formula & space group & functional & unit-cell volume [Å³] & number of formula units Z \\
\hline
cubic HgTe & F$\bar{4}$3m, no. 216 & GGA-PBE & 293.4 & 4 \\